## RbAgTcCl6 in P-31c
r2SCAN+rVV10 shifted to the HSE06 gap results
refractive index at long wavelengths: 1.86
electronic permittivity: 3.48
refractive index at 589 nm: 1.98
birefringence at long wavelengths: 0.081
birefringence at 589 nm: 0.155
onset of direct absorption at 1 per μm: 2.63 eV

## C16H14N4 in P-1
r2SCAN+rVV10 shifted to the HSE06 gap results
refractive index at long wavelengths: 1.89
electronic permittivity: 3.57
refractive index at 589 nm: 1.98
birefringence at long wavelengths: 0.476
birefringence at 589 nm: 0.584
Abbe number: 11

## YWN3 in C2/c
r2SCAN shifted to the HSE06 gap results
refractive index at long wavelengths: 2.53
electronic permittivity: 6.41
refractive index at 589 nm: 2.68
birefringence at long wavelengths: 0.104
birefringence at 589 nm: 0.114
Abbe number: 13

## ZnPdBr6 in C2/m
r2SCAN+rVV10 shifted to the HSE06 gap results
refractive index at long wavelengths: 2.73
electronic permittivity: 7.44
refractive index at 589 nm: 3.08
birefringence at long wavelengths: 0.567
birefringence at 589 nm: 0.701
onset of direct absorption at 1 per μm: 1.45 eV